{"formula": "double perovskite Ba2MnReO6", "xc": "DFT-r2SCAN", "calculated E_CBM − E_VBM over the mesh k-points only (may exceed the true Eg, taken as 0 if below 0.1 eV) [eV]": 0.00}